First-principles data

Q: What does PET-OMat-S+D3(BJ) (machine-learned potential) give for Mo1 S4 Se4 W3 [Cm]?
A: The cell volume V is 449.8 Å³ and the number of atoms in the cell is 24.

Task: estimate the BLYP result for lead germanide (PbGe3) [P-4m2].
Answer: cell volume (Z = 1) 124.4 Å³

Q: What does AM05 give for CdSe [Fm-3m]?
A: The volume of the conventional unit cell is 180.5 Å³ and the number of atoms in the cell is 8.

Q: What does GGA-PBEsol give for zircon-type scandium phosphate [I41/amd]?
A: The unit cell volume (Z = 4) is 250.9 Å³ and the volume per atom is 10.46 Å³.

Q: What does GGA-PBEsol give for intermetallic BaY3Pd [Pm-3m]?
A: The volume of the conventional unit cell is 169.4 Å³ and the number of atoms in the cell is 5.

Task: estimate the rev-vdW-DF2 result for Ge2H3I3 [P1].
Answer: unit cell volume 205.9 Å³ and number of formula units Z 1

Task: estimate the r²SCAN result for intermetallic Mn5Co8Al3 [Pm-3m].
Answer: cell volume 181.8 Å³ and number of formula units Z 1

Task: estimate the MACE-MPA-0 (machine-learned potential) result for Bi1 Cd4 P2 Rb1 [R-3m].
Answer: volume of the conventional unit cell (hexagonal axes) 687.0 Å³ and number of formula units Z 3

Task: estimate the GGA-PBEsol result for Cl2 H4 O2 V1 [C2/m] (remark: not the ground state).
Answer: volume of the conventional unit cell (18 atoms) 222.0 Å³

Q: What does HSE give for intermetallic NiPt2Ag3Bi6 [R-3]?
A: The conventional cell volume (hexagonal axes) is 859.4 Å³, the number of atoms in the cell is 36 and the volume per atom is 23.87 Å³.

Task: estimate the AM05 result for cadmium zinc oxide (CdZn3O4) [Pm].
Answer: unit cell volume 207.0 Å³ and number of atoms in the cell 16

Q: What does GGA-PBE give for LaIrH6 [R-3m]?
A: The unit cell volume (hexagonal axes, 24 atoms) is 234.7 Å³.